DFT results

Crystal  Symmetry  Method  Remark  Result
SrCaPb2S4  No. 99  r²SCAN  -  unit-cell volume 209.1 Å³; number of formula units Z 1
Al5P4As  R-3m  LDA  -  volume of the conventional unit cell (hexagonal axes) 486.2 Å³; number of formula units Z 3
Na2CuMnS4  No. 5  r²SCAN  -  cell volume V 337.1 Å³; number of atoms in the cell 16; volume per atom 21.07 Å³
Y2TeS  No. 166  PET-OMat-S (machine-learned potential)  -  unit cell volume (hexagonal axes) 301.1 Å³; number of formula units Z 3; volume per atom 25.09 Å³
CdSiO3  No. 14  r²SCAN  -  cell volume 760.8 Å³; number of formula units Z 12
SnP2F2  No. 6  optB86b-vdW  -  unit-cell volume 186.8 Å³; number of formula units Z 2; volume per atom 18.68 Å³
Ti2Ta5  No. 166  PET-MAD-S 1.6 (machine-learned potential)  -  unit cell volume (hexagonal axes) 374.0 Å³; number of formula units Z 3
Fe9In3O16  No. 1  r2SCAN+U  -  cell volume 324.2 Å³; number of formula units Z 1
PbGeSTe  No. 160  PET-OMat-S (machine-learned potential)  -  cell volume V (hexagonal axes) 338.1 Å³; number of formula units Z 3
CeSi  No. 62  r²SCAN  -  cell volume 195.6 Å³; number of atoms in the cell 8
CuCdI3  No. 12  HSE06+D3(BJ)  -  cell volume V 627.8 Å³; number of formula units Z 4; volume per atom 31.39 Å³
CsCl-type ScAu  -  r²SCAN  -  volume of the unit cell 38.76 Å³; number of atoms in the cell 2
HfIrCu  Cmcm  rev-vdW-DF2  -  conventional cell volume 193.1 Å³; number of formula units Z 4
FeV2Si2  No. 127  r²SCAN  doubtful  cell volume V 126.4 Å³; number of atoms in the cell 10
MgCdSSe  No. 156  PBEsol  -  unit cell volume 101.4 Å³; number of formula units Z 1
SrY2Se4  No. 62  r2SCAN+rVV10  -  volume of the unit cell 770.3 Å³; number of atoms in the cell 28